AlInGa6Te4Se4 (P1)
functional: MACE-MPA-0+D3(BJ) (machine-learned potential)
volume of the conventional unit cell (16 atoms): 446.0 Å³

CaBiSbO4 (Cm)
functional: DFT (PBEsol)
volume of the conventional unit cell (14 atoms): 230.3 Å³
volume per atom: 16.45 Å³

LaRuGe (I4/mmm)
functional: r2SCAN meta-GGA
volume of the conventional unit cell: 269.0 Å³
number of atoms in the cell: 12

lead manganite (P6_3/mmc)
functional: PBEsol+U
volume of the conventional unit cell (10 atoms): 125.0 Å³

Nb6MoZn (I4/mmm)
functional: PET-OMat-S (machine-learned potential)
volume of the conventional unit cell: 281.4 Å³
number of atoms in the cell: 16

AlB7As8 (P-6m2)
functional: GFN1-xTB (tight binding)
volume of the conventional unit cell: 277.2 Å³
number of formula units Z: 1
volume per atom: 17.33 Å³

Cs3SeO4H (P-43m)
functional: PBEsol+D3
volume of the conventional unit cell (Z = 1): 216.3 Å³

ScAu4Zn2Al (R-3m)
functional: r2SCAN meta-GGA
volume of the conventional unit cell (hexagonal axes): 402.0 Å³
number of atoms in the cell: 24
volume per atom: 16.75 Å³

Hf4SiAsTe3 (R3m)
functional: r²SCAN+rVV10
volume of the conventional unit cell (hexagonal axes, 27 atoms): 642.3 Å³
volume per atom: 23.79 Å³

K2ZrF4Br2 (I4/mmm)
functional: DFT-LDA
volume of the conventional unit cell: 393.5 Å³
number of atoms in the cell: 18

La2CuGa (Pmm2)
functional: DFT (PBEsol)
volume of the conventional unit cell: 92.88 Å³
number of atoms in the cell: 4

C4H3FeO4P (Cc)
functional: HSE06+D3
volume of the conventional unit cell: 724.1 Å³
number of formula units Z: 4